DFT results

When monoclinic LaP₅ in P2₁/m, No. 11 is calculated with r²SCAN + spin-orbit coupling (remark: The undoped crystal's own electrons and holes change the coefficient by 10 μV/K or more up to 10¹⁸ per cm³ at 300 K, up to 10¹⁹ at 600 K and up to 10²⁰ at 900 K, and the second set's often at heavier doping and lower temperature too. Those values, of which some even have their sign reversed, hang on the gap, and on giving electrons and holes the same relaxation time. r2SCAN usually makes a gap too narrow. HSE06 gives these bands a gap of 0.61 eV), the σ/τ (undoped, 300 K) is 0.0064 ×10¹⁸ per Ω m s, the σ/τ (undoped, 600 K) is 0.36 ×10¹⁸ per Ω m s and the σ/τ (undoped, 900 K) is 1.7 ×10¹⁸ per Ω m s.

When orthorhombic Cd₄MnSe₂Te₃ in Imm2, No. 44 is calculated with r²SCAN+rVV10 (remark: not the ground state), the formation energy from the elements is -0.59 eV atom⁻¹.

When orthorhombic MoMn₂B₄ in Immm, No. 71 is calculated with DFT-r2SCAN, the D_calc is 6.92 g/cc, the energy above the convex hull of competing phases is 12 meV atom⁻¹, the atomization energy per atom is 5.71 eV atom⁻¹ and the DOS at the Fermi level is 0.32 per eV per atom.

We ran DFT-r2SCAN on Cs3TcH8 in I-42m and found that its in-plane (ab) hole effective mass is 20 m₀ and its hole effective mass along c is 12 m₀.

We ran DFT-HSE06 on tetragonal B₂PAs in P-4m2, No. 115 (+1.5% biaxial strain in the (100) plane) and found that its lowest zone-center optical phonon frequency (negative if imaginary) is 261.5 1/cm.

When monoclinic SrNi₂P₃ in P2₁/c, No. 14 is calculated with DFT-r2SCAN, the main component Vzz of the EFG tensor at Sr is -7.80 ×10²¹ V/m², the EFG asymmetry parameter η at the Sr site is 0.19, the Sr quadrupolar coupling constant CQ (absolute value) is 57.5 MHz and the highest Sr NQR frequency is 9.55 MHz.

When tetragonal TiSnAs in P4/nmm, No. 129 is calculated with DFT-r2SCAN, the product of resistivity and electron mean free path along the least favourable axis is 22.3 ×10⁻¹⁶ Ω m².

We ran DFT-PBEsol on a neutral N interstitial defect (Nᵢ) in hexagonal LaFe₃Ge₂ in P6₃/mmc, No. 194 (36-atom cell) (remark: doubtful) and found that its total magnetization of the cell is 28.16 μB.

We ran DFT-HSE06 on trigonal PbRuTeO₆ in P312, No. 149 (-2% biaxial strain in the (0001) plane) and found that its volume is 14.0 Å^3/atom.

When monoclinic SnGe₂O₆ in C2/c, No. 15 is calculated with DFT-r2SCAN, the minimum Ge–O interatomic distance is 1.72 Å and the minimum Sn–O interatomic distance is 1.98 Å.

When monoclinic CaZn(TeO₃)₂ in C2/c, No. 15 is calculated with r²SCAN+rVV10 and r²SCAN, the electron Fröhlich parameter αe is 5.11, the e⁻ polaron binding energy is 251 meV, the effective mass of the electron polaron is 10 m₀, the hole–LO-phonon Fröhlich coupling αh is 7.68 and the average longitudinal optical (LO) phonon energy is 46 meV.

When tetragonal Hf₂Ti₄In₂N in I4/mmm, No. 139 is calculated with DFT-r2SCAN, the average Hf Bader charge is 0.65 e, the average Ti Bader charge is 0.92 e, the average In Bader charge is -1.48 e and the average N Bader charge is -2.03 e.

When Be2(AsO4)(OH)·2H2O in P21/c is calculated with DFT-HSE06, the calculated VBM–CBM gap is 6.75 eV.

When C on N's site next to Sn on Ga's site in wurtzite GaN in P63mc is calculated with DFT-r2SCAN, the energy of the lowest-lying structure found with net charge 0 and pair distance 3.23 Å, referenced to the closest pair is 0.27 eV, the energy of the lowest-lying structure found with net charge 0 and pair distance 3.73 Å, referenced to the closest pair is 0.39 eV, the energy of the lowest-lying structure found with net charge 0 and pair distance 3.74 Å, referenced to the closest pair is 0.41 eV and the energy of the lowest-lying structure found with net charge 0 and pair distance 4.54 Å, referenced to the closest pair is 0.48 eV.

When stannite Cu₂CdGeS₄ is calculated with DFT-HSE06, the calculated VBM–CBM gap is 1.60 eV. When Cu2CdGeS4 (orthorhombic, Pmn21) is measured, the band gap is 2.05 eV.

When a single tantalum impurity atom in B20 CoSi in P2₁3, No. 198 is calculated with DFT-r2SCAN (remark: it replaces Si), the dissolution enthalpy under solute-saturated conditions is 1.72 eV and the volume change is 8.4 Å³ per solute atom.

When tetragonal Sr₂CrSnO₆ in P4/mmm, No. 123 is calculated with r²SCAN+U shifted to the HSE06 gap, the refractive index extrapolated to infinite wavelength is 2.11, the high-frequency dielectric constant ε∞ is 4.47, the 589 nm refractive index is 2.22, the birefringence in the long-wavelength limit is 0.079, the birefringence (λ = 589 nm) is 0.107 and the direct optical absorption onset E_onset at 1 μm⁻¹ is 2.56 eV.

When trigonal AgI in P-3m1, No. 164 is calculated with HSE06+D3, the lowest zone-center optical phonon frequency (negative if imaginary) is 16.70 1/cm.

We ran DFT-r2SCAN on hexagonal Ba₃NiC₆ in P6₃/m, No. 176 and found that its shear modulus is 19 GPa and its E is 51 GPa.

We ran DFT-r2SCAN on BaSrF4 in I41/amd and found that its stiffness coefficient c11 is 109 GPa, its stiffness coefficient c12 is 48.1 GPa, its stiffness coefficient c13 is 45.6 GPa, its stiffness coefficient c33 is 105 GPa, its stiffness coefficient c44 is 28.7 GPa and its stiffness coefficient c66 is 28.5 GPa.

When orthorhombic W₃B₂ in Immm, No. 71 is calculated with DFT-r2SCAN, the Re(ε) at 633 nm is 1.7 and the imaginary permittivity ε″ at 633 nm is 28.

We ran DFT-r2SCAN on monoclinic LaNb₃O₉ in C2/m, No. 12 and found that its average La Bader charge is 2.20 e, its average Nb Bader charge is 2.92 e and its average O Bader charge is -1.22 e.

When chalcopyrite CuAlSe₂ (temperature: 600, bands: hse06, carriers: holes, doping: 19) is calculated with phonons at Γ and the response to a field (r²SCAN), the ε_static as supplied to AMSET is 8.9 and the ħω_po is 40 meV.

When an Al-on-S antisite defect (AlS) in chalcopyrite AgAlS₂ in I-42d, No. 122 (in the growth that favours it most) is calculated with r²SCAN with HSE06 band edges (remark: further charges may be stable), the midgap formation energy is 5.10 eV.